| formula | symmetry | system | functional | remark | result |
|---|---|---|---|---|---|
| rhombohedral BiBr₆Li₂Na | R3 | - | r2SCAN+rVV10 | - | energy above hull 13 meV/atom; cohesive energy 2.95 eV/atom; density 4.40 g/cm³; formation energy with spin-orbit coupling -1.330 eV/atom |
| MgSn2Sb2 | Cmc21 | - | r2SCAN | - | density of states within about 0.2 eV of the Fermi level 0.170 states/eV per atom; shear modulus (Hill average) 11.55 GPa; Young's modulus (Hill average) 30.63 GPa; Poisson's ratio (Hill average) 0.326; longitudinal speed of sound in a polycrystal 2.796 km/s; transverse speed of sound in a polycrystal 1.420 km/s |
| tetragonal MgRh₂Zr | P4/mmm | - | r2SCAN | - | states at the Fermi level 0.15 per eV per atom |
| kononovite (FMgNaO₄S) | - | - | r2SCAN | - | mean phonon frequency (Na) 168 cm-1; mean phonon frequency (Mg) 331 cm-1; mean phonon frequency (S) 694 cm-1; mean phonon frequency (O) 517 cm-1; mean phonon frequency (F) 329 cm-1 |
| MnFe3 | I4/mmm | - | r2SCAN | - | colour CIELAB (L*) 74; colour CIELAB (a*) 1; colour CIELAB (b*) 1; colour CIELAB (C*) 1 |
| MgCdGe2O6 | C2/c | - | r2SCAN | - | mean Bader charge (Mg) 1.78 e; mean Bader charge (Cd) 1.36 e; mean Bader charge (Ge) 2.45 e; mean Bader charge (O) -1.34 e |
| hexagonal As₃BNb₄ | P6₃/mmc | (11-20)-oriented surface | PBEsol | - | surface energy 2.56 J/m² |
| monoclinic Al₂GaInSSeTe₂ | Cm | - | optB86b-vdW | doubtful: it includes the strain energy of another functional's geometry | energy of mixing from In3GaTe2SeS and Al3GaTe2SeS in the Cm structure -8.518 meV/atom |
| rhombohedral Al₃Au₆Eu₂ | R-3c | - | r2SCAN | - | field gradient Vzz (Eu) 4.81 ×10²¹ V/m²; field gradient's asymmetry (Eu) 0.00; quadrupole coupling size (Eu) 105 MHz; highest NQR line (Eu) 31.5 MHz; field gradient Vzz (Al) -1.34 ×10²¹ V/m²; field gradient's asymmetry (Al) 0.57 |
| monoclinic magnesium indate | Cm | - | r2SCAN shifted to the HSE06 gap | - | refractive index at long wavelengths 1.91; electronic permittivity 3.66; refractive index at 589 nm 1.97; birefringence at long wavelengths 0.037; birefringence at 589 nm 0.040; Abbe number 20 |
| tetragonal InPt₂ | I4₁/amd | (001)-oriented surface | r2SCAN | - | work function 4.46 eV |
| tetragonal Cl₄Cs₂I₂Pa | I4/mmm | - | r2SCAN+rVV10 | - | site moments (Pa) 0.92 μB |
| CoPdAs4 | P2/m | - | r2SCAN | - | states at the Fermi level 0.21 per eV per atom |
| Nb2SbO7F | Cmmm | +3% biaxial strain in the (001) plane, other dimensions held | SevenNet-l3i5 (machine-learned potential) | - | energy relative to the unstrained cell 32.05 meV/atom; mean in-plane stress, positive in tension 12.43 GPa |
| tetragonal InScSn₂ | P4/mmm | - | r2SCAN | - | reflectance (450 nm) 54 %; reflectance (550 nm) 64 %; reflectance (633 nm) 70 %; reflectance (650 nm) 70 % |
| Sc3GeN | Pm-3m | - | r2SCAN | - | elastic constant (C11) 257 GPa; elastic constant (C12) 55.3 GPa; elastic constant (C44) 79.2 GPa |